Simulation summary

Task: estimate the DFT-HSE06 result for amorphous Ga₆Ge₁₉Si₉Te₁₉.₁Se₄₆.₉ (at.%) (remark: a learned potential made the glass).
Answer: computed band gap excluding tail states 1.920 eV

Q: What does DFT-HSE06 give for amorphous Ge₁₉Si₉Sb₁₃Se₅₉ (at.%) (remark: a learned potential made the glass)?
A: The computed band gap excluding tail states is 2.220 eV.